Q: What does r2SCAN+rVV10 give for Na3NdPm2Te6 in C2/m?
A: The mh* along b is 0.47 m_0, the mh* (∥ a) is 0.48 m_0 and the hole effective mass perpendicular to the ab plane is 1.5 m_0.

Task: estimate the r2SCAN result for HfTiZnN in Cmcm.
Answer: elastic stiffness constant C11 330 GPa, elastic stiffness constant C12 103 GPa, elastic stiffness constant C13 96.7 GPa, elastic stiffness constant C22 264 GPa, elastic stiffness constant C23 84.7 GPa and elastic stiffness constant C33 374 GPa